Simulation summary

HSE06 hybrid DFT gives AgSO4 (space group P21/m) a theoretical band gap E_g of 1.88 eV. HSE06 hybrid DFT gives tetragonal Rh2Pd2SbAs (space group P4mm, no. 99) a theoretical band gap E_g of 0.00 eV. r2SCAN meta-GGA predicts that tetragonal Mn3FeN4 (space group I-42m, no. 121) has a theoretical band gap E_g of 0.00 eV. GGA-PBEsol predicts that tetragonal Cd2GeSiN4 (space group I-42m, no. 121) (-1.5% biaxial strain in the (001) plane) has a theoretical band gap E_g of 0.52 eV. r2SCAN meta-GGA gives hexagonal TiCuGe (space group P-62m, no. 189) a theoretical band gap E_g of 0.00 eV. RS-DDH gives triclinic H2InCl5 (space group P1, no. 1) a theoretical band gap E_g of 6.98 eV. DD-r²SCANH predicts that Cs2ScAlTe4 (space group C2) (+2% biaxial strain in the (001) plane) has a theoretical band gap E_g of 3.66 eV. DD-RSH-CAM with spin-orbit coupling predicts that rhombohedral CsNO3 (space group R3m, no. 160) has a theoretical band gap E_g of 9.03 eV.